Simulation summary

Pt2AsTe (R3m) / r2SCAN+rVV10 / number of electrons in occupied 5d states per Pt atom: 8.9 / barycentre of the filled part of the Pt 5d band referenced to the Fermi energy: -3.58 eV / number of electrons in occupied 4s states per As atom: 1.8 / barycentre of the filled part of the As 4s band referenced to the Fermi energy: -11.05 eV / number of electrons in occupied 4p states per As atom: 3.3 / barycentre of the filled part of the As 4p band referenced to the Fermi energy: -3.71 eV
Li3AmO4 (I4/mmm) / DFT-r2SCAN / magnetic moment: 0.00 μB per atom